According to hybrid DFT (HSE06), F8 Hg2 Os1 (P-1, no. 2) has a calculated smallest direct gap of 1.50 eV.

According to hybrid DFT (HSE06), C14H17NO2 (P2_1, no. 4) has a calculated smallest direct gap of 5.35 eV and a calculated fundamental gap including spin–orbit effects of 5.35 eV.

At the hybrid DFT (HSE06) level, K2AuP (Cmcm) shows a calculated smallest direct gap of 1.49 eV, a calculated fundamental gap including spin–orbit effects of 1.40 eV and a calculated spin-orbit-corrected direct band-gap energy of 1.40 eV.

At the hybrid DFT (HSE06) level, O8 Ti3 Zn2 (P6_3mc, no. 186) shows a calculated smallest direct gap of 4.11 eV and a calculated fundamental gap including spin–orbit effects of 4.04 eV.

At the hybrid DFT (HSE06) level, Ca3BiSb (Pmmn) shows a calculated smallest direct gap of 1.08 eV, a calculated fundamental gap including spin–orbit effects of 0.82 eV and a calculated spin-orbit-corrected direct band-gap energy of 0.88 eV.

According to hybrid DFT (HSE06), NaAg2AsCl6 (R3) has a calculated smallest direct gap of 4.18 eV, a calculated fundamental gap including spin–orbit effects of 4.03 eV and a calculated spin-orbit-corrected direct band-gap energy of 4.10 eV.

According to hybrid DFT (HSE06), As1 Cd1 Li1 S1 Sr1 (P-3m1, no. 164) has a calculated smallest direct gap of 1.88 eV.

At the r2SCAN+rVV10 level, C15H13Br2MnN3 (P-1, no. 2) shows a calculated smallest direct gap of 1.79 eV.